Calculated properties

crystal, space group, system, method, result
La3Ni2Zn4, C2/m, -, r2SCAN, energy above hull 36 meV/atom; cohesive energy 3.34 eV/atom; states at Fermi level 0.70 per eV per atom; unenhanced Sommerfeld coefficient 14.76 mJ/(mol K²); density 6.85 g/cm³
Mg3CuGa3Ge2, P-62m, -, r2SCAN, energy above hull 67 meV/atom; cohesive energy 2.95 eV/atom; states at Fermi level 0.23 per eV per atom; unenhanced Sommerfeld coefficient 4.95 mJ/(mol K²); density 5.21 g/cm³
LuRh3C, Pm-3m, -, r2SCAN, energy above hull 27 meV/atom; cohesive energy 6.24 eV/atom; states at Fermi level 0.08 per eV per atom; unenhanced Sommerfeld coefficient 0.95 mJ/(mol K²); density 11.78 g/cm³
Hf5Ge2Si2, Cmce, -, r2SCAN, energy above hull 19 meV/atom; cohesive energy 6.22 eV/atom; states at Fermi level 0.58 per eV per atom; unenhanced Sommerfeld coefficient 12.24 mJ/(mol K²); density 10.91 g/cm³; formation energy with spin-orbit coupling -0.789 eV/atom
Rh3InGa2, P4/mmm, -, r2SCAN, energy above hull 1 meV/atom; cohesive energy 4.73 eV/atom; states at Fermi level 0.27 per eV per atom; unenhanced Sommerfeld coefficient 3.90 mJ/(mol K²); density 10.73 g/cm³
Zr3BN5, Pnma, -, "PET-MAD, harmonic, at constant volume, on a structure that the potential relaxed and DFT didn't", harmonic heat capacity at 298 K by a learned potential 154.8 J/(mol K)
Li4Zn(NH2)6, C222_1, -, r2SCAN, vibrational entropy (50 K) 18 J/(mol K); vibrational entropy (100 K) 62 J/(mol K); vibrational entropy (200 K) 172 J/(mol K); vibrational entropy (298 K) 278 J/(mol K); vibrational entropy (600 K) 529 J/(mol K); vibrational entropy (1000 K) 750 J/(mol K)
La2HfO5, C2/c, -, r2SCAN, isochoric heat capacity (50 K) 34.4 J/(mol K); isochoric heat capacity (100 K) 80.8 J/(mol K); isochoric heat capacity (200 K) 138.4 J/(mol K); isochoric heat capacity (298 K) 164.8 J/(mol K); isochoric heat capacity (600 K) 189.6 J/(mol K); isochoric heat capacity (1000 K) 196.0 J/(mol K)
YNi2Ge2, I4/mmm, -, r2SCAN, vibrational entropy (50 K) 16.5 J/(mol K); vibrational entropy (100 K) 55.0 J/(mol K); vibrational entropy (200 K) 121.0 J/(mol K); vibrational entropy (298 K) 166.5 J/(mol K); vibrational entropy (600 K) 250.5 J/(mol K); vibrational entropy (1000 K) 314.0 J/(mol K)
Ag2MnAlSe4, I-4, -, r2SCAN+rVV10, isochoric heat capacity (50 K) 80.8 J/(mol K); isochoric heat capacity (100 K) 136.0 J/(mol K); isochoric heat capacity (200 K) 176.0 J/(mol K); isochoric heat capacity (298 K) 188.0 J/(mol K); isochoric heat capacity (600 K) 196.8 J/(mol K); isochoric heat capacity (1000 K) 198.4 J/(mol K)
RhPtGe2 (0 1 0), Pmn2_1, 5.5 Å film, PBEsol+DMFT, electronic heat capacity coefficient γ 5.828 mJ/(mol K²)
K2Ba3Mg2H12, R-3m, -, "a learned potential, harmonic, at constant volume, without any electrons' part, on a structure that the potential relaxed and DFT didn't", harmonic heat capacity at 298 K by a learned potential 277 J/(mol K)
Ir3Co, I4/mmm, -1% uniaxial strain along [001], PBEsol+DMFT, electronic heat capacity coefficient γ 15.424 mJ/(mol K²)
Sr2CaPd4Ge3, P-4m2, -, r2SCAN, energy above hull 67 meV/atom; cohesive energy 4.10 eV/atom; states at Fermi level 0.51 per eV per atom; unenhanced Sommerfeld coefficient 12.1 mJ/(mol K²); density 6.76 g/cm³
Li3Pd2Sb, I4_1/amd, -, r2SCAN, energy above hull 34 meV/atom; cohesive energy 3.15 eV/atom; states at Fermi level 0.23 per eV per atom; unenhanced Sommerfeld coefficient 3.18 mJ/(mol K²); density 6.42 g/cm³; formation energy with spin-orbit coupling -0.571 eV/atom
TaNb2O6, P42/mnm, -, PBEsol+DMFT, electronic heat capacity coefficient γ 8.568 mJ/(mol K²)
RbHgF5, C2/m, -, r2SCAN, vibrational entropy (50 K) 44.1 J/(mol K); vibrational entropy (100 K) 100.1 J/(mol K); vibrational entropy (200 K) 184.8 J/(mol K); vibrational entropy (298 K) 243.6 J/(mol K); vibrational entropy (600 K) 357.7 J/(mol K); vibrational entropy (1000 K) 445.2 J/(mol K)
Ca4P2Se, I-42d, -, "PET-MAD, harmonic, on a structure that the potential relaxed and DFT didn't", ratio of the lowest phonon gap's upper edge to its lower (1 if there is no gap) by a learned potential 1; zero-point energy by a learned potential 33.2 meV per atom; vibrational entropy at 298 K by a learned potential 219.8 J/(mol K)
Sr3AuZn, Pmmn, -, r2SCAN, energy above hull 57 meV/atom; cohesive energy 2.43 eV/atom; states at Fermi level 0.75 per eV per atom; unenhanced Sommerfeld coefficient 8.80 mJ/(mol K²); density 4.81 g/cm³; formation energy with spin-orbit coupling -0.382 eV/atom
Hg2CdTe2S, Cmc2_1, -, r2SCAN+rVV10, vibrational entropy (50 K) 78.0 J/(mol K); vibrational entropy (100 K) 146.4 J/(mol K); vibrational entropy (200 K) 236.4 J/(mol K); vibrational entropy (298 K) 292.8 J/(mol K); vibrational entropy (600 K) 396.0 J/(mol K); vibrational entropy (1000 K) 471.6 J/(mol K)
Sn3O4 (tritin tetroxide), P2_1/c, -, r2SCAN+rVV10, isochoric heat capacity (50 K) 31.5 J/(mol K); isochoric heat capacity (100 K) 68.6 J/(mol K); isochoric heat capacity (200 K) 114.8 J/(mol K); isochoric heat capacity (298 K) 138.6 J/(mol K); isochoric heat capacity (600 K) 163.8 J/(mol K); isochoric heat capacity (1000 K) 170.1 J/(mol K)
pyrochlore Y2Ge2O7, Fd-3m, -, "a learned potential, harmonic, at constant volume, without any electrons' part, on a structure that the potential relaxed and DFT didn't", harmonic heat capacity at 298 K by a learned potential 199 J/(mol K)
La3Rh7Sb4, C2/m, -, r2SCAN, energy above hull 27 meV/atom; cohesive energy 5.11 eV/atom; states at Fermi level 0.53 per eV per atom; unenhanced Sommerfeld coefficient 17.4 mJ/(mol K²); density 9.49 g/cm³; formation energy with spin-orbit coupling -0.818 eV/atom
Yb2CuOsO6, C2/m, -, r2SCAN, energy above hull 81 meV/atom; cohesive energy 5.46 eV/atom; states at Fermi level 1.19 per eV per atom; unenhanced Sommerfeld coefficient 27.9 mJ/(mol K²); density 9.68 g/cm³; formation energy with spin-orbit coupling -2.172 eV/atom